{"compound": "GeTiZr", "space_group": "I4/mmm, #139", "method": "vdW-DF2", "formation enthalpy [eV atom⁻¹]": -0.55}